Simulation summary

Formula  Symmetry  Theory  Result
thallium(I) chloride (TlCl)  #63  r²SCAN+rVV10  average Tl vibrational frequency ω_av 44 cm-1; average Cl vibrational frequency ω_av 113 cm-1
thorite (thorium orthosilicate)  -  r2SCAN  average Th vibrational frequency ω_av 134 cm-1; average Si vibrational frequency ω_av 584 cm-1; average O vibrational frequency ω_av 463 cm-1
Y₄C₇  #14  r2SCAN  average phonon wavenumber 451 cm-1; Θ_D from the first moment of the phonon DOS 866 K; widest phononic band gap 503 cm-1; vibrational zero-point energy 83.9 meV per atom; specific isochoric heat capacity c_v at T = 298 K 0.448 J/g·K
filled skutterudite CeOs₄P₁₂  -  r2SCAN  average phonon wavenumber 289 cm-1; Θ_D from the first moment of the phonon DOS 554 K; widest phononic band gap 47 cm-1; vibrational zero-point energy 53.7 meV per atom; specific isochoric heat capacity c_v at T = 298 K 0.279 J/g·K
SrSc₂S₄  #62  r2SCAN  average Sr vibrational frequency ω_av 116 cm-1; average Sc vibrational frequency ω_av 207 cm-1; average S vibrational frequency ω_av 232 cm-1
K₄IrO₄  #12  r2SCAN  average K vibrational frequency ω_av 137 cm-1; average Ir vibrational frequency ω_av 149 cm-1; average O vibrational frequency ω_av 366 cm-1